Computed values

Q: What does r²SCAN+rVV10 shifted to the HSE06 gap give for K₂Li₂ThSe₄ in C2/m?
A: The refractive index (589 nm, 10° from c) is 2.28, the n(589 nm) at 11° from the a axis is 2.34 and the b-axis refractive index at 589 nm is 2.39.